Simulation summary

* Ti3RuCd2 (P4/mmm): r²SCAN volume of the conventional unit cell 103.7 Å³, number of atoms in the cell 6, volume per atom 17.29 Å³